First-principles data

compound; space group; system; functional; remark; result
P4/nmm SrHBr(001) on P-3m1 CaO2H2(0001); -; -; r²SCAN+rVV10; -; "work of interfacial separation 0.195 J m-2; shortest interatomic distance across the interface 2.64 Å; interfacial dipole 0.101 eV"
orthorhombic CsNaTiO3; #63; barium substitutional on cesium, growth conditions most conducive to defect formation; r²SCAN with HSE06 band edges; further charges may be stable; formation energy for E_F in the middle of the band gap -0.93 eV
Ni3Pt; Pmmm; -; DFT-r2SCAN; -; "density of states at the Fermi energy including spin-orbit interaction 1.21 per eV per atom; cohesive energy per atom with spin-orbit coupling (SOC) 4.76 eV per atom"
Sr2ZnSi; P21/m; -; DFT-r2SCAN; -; "intensity reflection coefficient at 450 nm 41 %; intensity reflection coefficient at 550 nm 47 %; intensity reflection coefficient at 633 nm 51 %; intensity reflection coefficient at 650 nm 51 %"